LuTaO4 (space group P2_1/c, #14) was studied in r2SCAN, where its b-axis hole effective mass equals 1.2 mₑ, its hole effective mass at 6° from the a* axis equals 4.2 mₑ and its mh at 6° to [001] equals 9.6 mₑ.
Within r2SCAN+rVV10, C18H20Cd2N10O12 (space group P-1, #2) is found to have a hole effective mass at 27 degrees from the crystallographic a direction of 2.5 mₑ, an effective mass of holes at 23° to the b-axis of 13 mₑ and a hole effective mass mh* at 3° to the [1−11] axis of 23 mₑ.
Within r2SCAN+rVV10, C12H18N2O4 (space group P21) is found to have a b-axis hole effective mass of 5.3 mₑ and a hole effective mass at 3 degrees from the crystallographic a direction of 23 mₑ.
Within r2SCAN, RbLiV2O6 (space group C2/c) is found to have a hole effective mass at 18 degrees from the crystallographic a direction of 7.2 mₑ, a b-axis hole effective mass of 11 mₑ and a mh at 18° to the (001) plane normal of 11 mₑ.
Within r2SCAN, SnTaF7 (space group P21/m) is found to have a mh at 18° to [001] of 5.0 mₑ, a b-axis hole effective mass of 5.0 mₑ and a hole effective mass at 18° from the a* axis of 5.3 mₑ.
Within r2SCAN, CaAuF6 (space group P-1) is found to have a [111] hole mass of 0.90 mₑ and a hole effective mass mh* at 10° to the [11−1] axis of 35 mₑ.
RbPo (space group Pbam) was studied in r2SCAN+rVV10, where its hole eff. mass (c direction) equals 0.30 mₑ, its b-axis hole effective mass equals 0.79 mₑ and its hole effective mass along [100] equals 1.1 mₑ.
Rb2Pb2AsP (space group P3m1) was studied in r2SCAN+rVV10, where its hole effective mass in the ab plane equals 0.77 mₑ and its hole eff. mass (c direction) equals 0.29 mₑ.
Cs2ThBr6 (space group P-3m1, #164) was studied in r2SCAN+rVV10, where its hole effective mass in the ab plane equals 2.8 mₑ and its hole eff. mass (c direction) equals 1.9 mₑ.
Within r2SCAN+rVV10, Tl2HgCl3F (space group Immm, #71) is found to have a b-axis hole effective mass of 0.34 mₑ, a hole effective mass along [100] of 0.59 mₑ and a hole eff. mass (c direction) of 14 mₑ.
Within r2SCAN+rVV10, KMnP (space group P4/nmm, #129) is found to have a hole effective mass in the ab plane of 0.51 mₑ.
Within r2SCAN, RaGeTeO6 (space group P-6c2) is found to have a hole effective mass in the ab plane of 2.9 mₑ and a hole eff. mass (c direction) of 1.6 mₑ.
Within r2SCAN, Li2NbS3 (space group P-1, #2) is found to have a hole effective mass mh* at 16° to the [11−1] axis of 1.4 mₑ, a hole effective mass mh* at 6° to the [101] axis of 2.1 mₑ and a hole effective mass mh* at 13° to the [1−1−1] axis of 7.1 mₑ.
C19H17NaO19Zn3 (space group P1, #1) was studied in r2SCAN+rVV10, where its hole effective mass at 17° from the a* axis equals 8.6 mₑ, its hole effective mass mh* at 11° to the [011] axis equals 24 mₑ and its mh at 19° to the (001) plane normal equals 40 mₑ.
Cs6PbCl8 (space group R-3) was studied in r2SCAN+rVV10, where its hole effective mass in the ab plane equals 11 mₑ.
Within r2SCAN, Sr2ZnTe2F2 (space group P-4m2, #115) is found to have a hole effective mass in the ab plane of 0.58 mₑ.
Within r2SCAN, Na3WO3F3 (space group R3) is found to have a hole effective mass in the ab plane of 9.6 mₑ.
Within r2SCAN, Ca3Ta2O8 (space group Cmce) is found to have a b-axis hole effective mass of 3.0 mₑ, a hole eff. mass (c direction) of 7.5 mₑ and a hole effective mass along [100] of 8.2 mₑ.
Within r2SCAN+rVV10, K3Na2I3Br2 (space group I4/mmm) is found to have a hole effective mass in the ab plane of 2.2 mₑ.
Within r2SCAN+rVV10, BiAlCl6 (space group P2_1/c, #14) is found to have a hole effective mass mh* at 18° to the [101] axis of 17 mₑ, a hole effective mass mh* at 3° to the [10−1] axis of 22 mₑ and a b-axis hole effective mass of 29 mₑ.
KMg6(P3O10)(P2O7)2 (space group P2_1/m, #11) was studied in r2SCAN, where its hole effective mass at 7° from the a* axis equals 4.7 mₑ, its mh at 7° to [001] equals 8.6 mₑ and its b-axis hole effective mass equals 28 mₑ.
Within r2SCAN+rVV10, C12H24Cl2CuN4O18Sr2 (space group P-1) is found to have a [1−10] hole mass of 19 mₑ.
Cs3PdBr5 (space group P4/mbm, #127) was studied in r2SCAN+rVV10, where its hole effective mass in the ab plane equals 5.2 mₑ and its hole eff. mass (c direction) equals 3.8 mₑ.
CsHSO4 (space group P21/c) was studied in r2SCAN, where its mh at 8° to [001] equals 24 mₑ.
Within r2SCAN+rVV10, Li2BaPtCl8 (space group P-1, #2) is found to have an effective mass of holes at 16° to the b-axis of 2.3 mₑ, a hole effective mass at 14° from the a* axis of 2.7 mₑ and a mh at 17° to the (001) plane normal of 9.3 mₑ.
Within r2SCAN+rVV10, SrPdTe (space group P6_3/mmc, #194) is found to have a hole effective mass in the ab plane of 0.12 mₑ and a hole eff. mass (c direction) of 0.96 mₑ.
GaCrTe3 (space group Pnma) was studied in r2SCAN+rVV10, where its b-axis hole effective mass equals 0.75 mₑ, its hole effective mass along [100] equals 1.0 mₑ and its hole eff. mass (c direction) equals 1.2 mₑ.
Within r2SCAN+rVV10, BaZnS2 (space group Pnma, #62) is found to have a hole effective mass along [100] of 1.5 mₑ, a hole eff. mass (c direction) of 3.7 mₑ and a b-axis hole effective mass of 5.9 mₑ.
Within r2SCAN+rVV10, Ra2CdAs2 (space group Cmc21) is found to have a hole effective mass along [100] of 0.21 mₑ, a b-axis hole effective mass of 0.94 mₑ and a hole eff. mass (c direction) of 1.3 mₑ.
Within r2SCAN+U+rVV10, LiMnIn2Br5 (space group Cmc21) is found to have a hole eff. mass (c direction) of 0.58 mₑ, a hole effective mass along [100] of 0.73 mₑ and a b-axis hole effective mass of 12 mₑ.
Within r2SCAN, HfSnO4 (space group I41/a) is found to have a hole effective mass in the ab plane of 4.8 mₑ and a hole eff. mass (c direction) of 2.3 mₑ.
Rb3Ca2Cl7 (space group I4/mmm) was studied in r2SCAN+rVV10, where its hole effective mass in the ab plane equals 5.0 mₑ and its hole eff. mass (c direction) equals 3.9 mₑ.